Fm-3m TiN(100) on Ccce AuSn4(010)
functional: r2SCAN+rVV10
work of separation: 0.996 J/m²
shortest distance across: 2.86 Å
contact potential: -1.53 eV

rhombohedral TlSbTe2(0001)/orthorhombic RuP2(010) stack
functional: r2SCAN+rVV10
work of separation: 0.667 J/m²
shortest distance across: 2.77 Å
interface dipole: -1.26 eV